{"formula": "orthorhombic SrAgScSe3", "sg": "Pnma, no. 62", "xc": "r²SCAN shifted to the HSE06 gap", "long-wavelength limit of the optical refractive index n∞": 2.67, "high-frequency dielectric constant": 7.11, "refractive index at a wavelength of 589 nm": 2.98, "long-wavelength refractive-index anisotropy": 0.068, "birefringence at 589 nm": 0.152, "absorption threshold for vertical transitions at α = 1 μm⁻¹ [eV]": 2.20}
{"formula": "KEu2I5", "sg": "P21/c", "xc": "r²SCAN+rVV10 shifted to the HSE06 gap", "long-wavelength limit of the optical refractive index n∞": 1.93, "high-frequency dielectric constant": 3.71, "refractive index at a wavelength of 589 nm": 1.97, "long-wavelength refractive-index anisotropy": 0.003, "birefringence at 589 nm": 0.005, "Abbe number": 26}
{"formula": "TlHg2PdBr8", "sg": "P-1", "xc": "r²SCAN+rVV10 shifted to the HSE06 gap", "long-wavelength limit of the optical refractive index n∞": 2.85, "high-frequency dielectric constant": 8.14, "refractive index at a wavelength of 589 nm": 3.00, "long-wavelength refractive-index anisotropy": 1.395, "birefringence at 589 nm": 1.693, "absorption threshold for vertical transitions at α = 1 μm⁻¹ [eV]": 0.73}
{"formula": "AgSb2F12", "sg": "P-1", "xc": "r²SCAN+rVV10 shifted to the HSE06 gap", "long-wavelength limit of the optical refractive index n∞": 1.54, "high-frequency dielectric constant": 2.36, "refractive index at a wavelength of 589 nm": 1.56, "long-wavelength refractive-index anisotropy": 0.085, "birefringence at 589 nm": 0.104, "Abbe number": 28}
{"formula": "Cs6NiSi2S8", "sg": "P-1", "xc": "r²SCAN+rVV10 shifted to the HSE06 gap", "long-wavelength limit of the optical refractive index n∞": 1.87, "high-frequency dielectric constant": 3.51, "refractive index at a wavelength of 589 nm": 1.92, "long-wavelength refractive-index anisotropy": 0.102, "birefringence at 589 nm": 0.119, "Abbe number": 26}
{"formula": "triclinic C18H16Cl2N2O2", "sg": "P-1, no. 2", "xc": "r²SCAN+rVV10 shifted to the HSE06 gap", "long-wavelength limit of the optical refractive index n∞": 1.76, "high-frequency dielectric constant": 3.11, "refractive index at a wavelength of 589 nm": 1.80, "long-wavelength refractive-index anisotropy": 0.240, "birefringence at 589 nm": 0.269, "Abbe number": 27}
{"formula": "rhombohedral RbGeAs", "sg": "R3m, no. 160", "xc": "r²SCAN+rVV10 shifted to the HSE06 gap", "long-wavelength limit of the optical refractive index n∞": 3.11, "high-frequency dielectric constant": 9.69, "refractive index at a wavelength of 589 nm": 3.64, "long-wavelength refractive-index anisotropy": 0.292, "birefringence at 589 nm": 1.242, "absorption threshold for vertical transitions at α = 1 μm⁻¹ [eV]": 0.76}
{"formula": "rhombohedral Tl2HgPuCl6", "sg": "R3, no. 146", "xc": "r²SCAN+rVV10 shifted to the HSE06 gap", "long-wavelength limit of the optical refractive index n∞": 1.94, "high-frequency dielectric constant": 3.78, "refractive index at a wavelength of 589 nm": 2.05, "long-wavelength refractive-index anisotropy": 0.110, "birefringence at 589 nm": 0.171, "absorption threshold for vertical transitions at α = 1 μm⁻¹ [eV]": 1.73}
{"formula": "rhombohedral AlSiTe", "sg": "R-3m, no. 166", "xc": "r²SCAN+rVV10 shifted to the HSE06 gap", "long-wavelength limit of the optical refractive index n∞": 2.90, "high-frequency dielectric constant": 8.41, "refractive index at a wavelength of 589 nm": 3.22, "long-wavelength refractive-index anisotropy": 0.158, "birefringence at 589 nm": 0.196, "absorption threshold for vertical transitions at α = 1 μm⁻¹ [eV]": 2.68}
{"formula": "rhombohedral V4MoSe10", "sg": "R3m, no. 160", "xc": "r²SCAN+rVV10 shifted to the HSE06 gap", "long-wavelength limit of the optical refractive index n∞": 3.95, "high-frequency dielectric constant": 15.6, "refractive index at a wavelength of 589 nm": 3.85, "long-wavelength refractive-index anisotropy": 0.862, "birefringence at 589 nm": 0.926, "absorption threshold for vertical transitions at α = 1 μm⁻¹ [eV]": 0.73}
{"formula": "C14H18Cl2N2S2", "sg": "P21/c", "xc": "r²SCAN+rVV10 shifted to the HSE06 gap", "long-wavelength limit of the optical refractive index n∞": 1.76, "high-frequency dielectric constant": 3.09, "refractive index at a wavelength of 589 nm": 1.80, "long-wavelength refractive-index anisotropy": 0.213, "birefringence at 589 nm": 0.246, "Abbe number": 22}
{"formula": "YbI2", "sg": "P-3m1", "xc": "r²SCAN+rVV10 shifted to the HSE06 gap", "long-wavelength limit of the optical refractive index n∞": 1.98, "high-frequency dielectric constant": 3.94, "refractive index at a wavelength of 589 nm": 2.07, "long-wavelength refractive-index anisotropy": 0.099, "birefringence at 589 nm": 0.148, "Abbe number": 13}
{"formula": "orthorhombic Sr3MgSiN4", "sg": "Pnna, no. 52", "xc": "r²SCAN shifted to the HSE06 gap", "long-wavelength limit of the optical refractive index n∞": 2.21, "high-frequency dielectric constant": 4.87, "refractive index at a wavelength of 589 nm": 2.31, "long-wavelength refractive-index anisotropy": 0.024, "birefringence at 589 nm": 0.038, "absorption threshold for vertical transitions at α = 1 μm⁻¹ [eV]": 3.24}
{"formula": "trigonal NaAc3Mn2O9", "sg": "P-3m1, no. 164", "xc": "r²SCAN+U shifted to the HSE06 gap", "long-wavelength limit of the optical refractive index n∞": 2.22, "high-frequency dielectric constant": 4.91, "refractive index at a wavelength of 589 nm": 2.29, "long-wavelength refractive-index anisotropy": 0.014, "birefringence at 589 nm": 0.016, "Abbe number": 23}
{"formula": "Cr2Te4O11", "sg": "P21/c", "xc": "r²SCAN+U shifted to the HSE06 gap", "long-wavelength limit of the optical refractive index n∞": 2.05, "high-frequency dielectric constant": 4.20, "refractive index at a wavelength of 589 nm": 2.11, "long-wavelength refractive-index anisotropy": 0.082, "birefringence at 589 nm": 0.097, "Abbe number": 22}
{"formula": "trigonal CsRbRuF6", "sg": "P312, no. 149", "xc": "r²SCAN shifted to the HSE06 gap", "long-wavelength limit of the optical refractive index n∞": 1.46, "high-frequency dielectric constant": 2.13, "refractive index at a wavelength of 589 nm": 1.47, "long-wavelength refractive-index anisotropy": 0.013, "birefringence at 589 nm": 0.014, "absorption threshold for vertical transitions at α = 1 μm⁻¹ [eV]": 6.09}